barium aluminum selenide (BaAl4Se7) (Pc) was studied in MS2, where its volume of the unit cell (Z = 2) equals 640.8 Å³.
intermetallic Ca6PtAg (Amm2) was studied in PET-OMAD-S (machine-learned potential), where its volume of the conventional unit cell equals 496.3 Å³ and its number of formula units Z equals 2.
Within r2SCAN meta-GGA, indium gallium aluminum arsenide (InGa2Al2As5) (Cm) is found to have a volume of the conventional unit cell of 476.7 Å³, a number of formula units Z of 2 and a volume per atom of 23.83 Å³.
platinum fluoride (PtF3) (R-3c) was studied in BLYP, where its unit cell volume (hexagonal axes, Z = 6) equals 352.2 Å³ and its volume per atom equals 14.67 Å³.
Within r2SCAN meta-GGA, NbTi2SiC4 (P3m1) is found to have a unit cell volume (8 atoms) of 101.3 Å³.
Within r2SCAN meta-GGA, intermetallic Pd3CuAg (P-1) is found to have a volume of the unit cell of 147.5 Å³, a number of atoms in the cell of 10 and a volume per atom of 14.75 Å³.
Within r2SCAN meta-GGA, Na3AgAu2C6 (C2/m) is found to have a unit cell volume of 435.2 Å³ and a number of formula units Z of 2.
Within r2SCANh, Sr15MgGe16O48 (Cm) is found to have a volume of the conventional unit cell of 1736 Å³ and a number of atoms in the cell of 160.
Within r2SCAN meta-GGA, GeSi38BC39As (P1) is found to have a unit-cell volume of 836.0 Å³ and a number of formula units Z of 1.
Within r2SCAN+U, KCuVF7 (C2/c) is found to have a cell volume of 607.6 Å³ and a number of atoms in the cell of 40.
Within MACE-MPA-0 (machine-learned potential), GeSiO4 (Cc) is found to have a cell volume V (48 atoms) of 918.3 Å³.
Rb3TaSe4 (Pnma) was studied in r2SCAN+rVV10, where its volume of the conventional unit cell equals 1113 Å³, its number of formula units Z equals 4 and its volume per atom equals 34.79 Å³.